Compound	Space group	Functional	Result
Sc3ZrO	Pm-3m	DFT (PBEsol)	unit cell volume 88.90 Å³; number of formula units Z 1
CsCl-type FeAl	-	MACE-MPA-0 (machine-learned potential)	unit cell volume 23.33 Å³; number of atoms in the cell 2